DFT results

r2SCAN gives ZnInGaGeN4 (Pm, #6) a mean distance between the germanium site and the 4 closest atoms of 1.897 angstrom.